Compound	Symmetry	System	measured	Method	Bulk modulus [GPa]
AgNiP	Pnma	-	-	PET-OMat-S (machine-learned potential)	125
YPd2In	Fm-3m	-	-	DFT (PBE)	103
wurtzite indium(III) nitride	P6_3mc	biaxially strained by +2.4% in the (0001) plane	unstrained InN (wurtzite, P63mc): bulk modulus = 144 GPa (X-ray diffraction)	DFT (PBEsol)	118
CaSr2Bi2	P-3m1	-	-	DFT (PBEsol)	30
In3AlP4	P-4m2	-	-	DFT (PBEsol)	71
TiMoN2	P-6m2	-	-	DFT (PBEsol)	331
pyrite-type ruthenium diselenide	-	-	-	r2SCAN+rVV10	155
IrPdSi2	P4/mmm	-	-	PET-OMat-S (machine-learned potential)	178
wurtzite gallium(III) nitride	-	-	bulk modulus = 188 GPa (hexagonal)	DFT (PBEsol)	190
antifluorite dipotassium sulfide	-	-	-	DFT (PBEsol)	20
Ni3Al6Si	Fmm2	-	-	DFT (r2SCAN)	132
TaZn3	Pm-3m	no spin	-	DFT (r2SCAN)	146
ZrVB2	P4/mmm	-	-	DFT (PBEsol)	191
Hf3Ru2Pt7	P4/mmm	-	-	DFT (r2SCAN)	252
ZrPtGe	F-43m	-	-	PW91	144
boron nitride	F-43m	under 2 GPa pressure	BN (cubic, F-43m) at ambient pressure: bulk modulus = 369 GPa	DFT (PBEsol)	393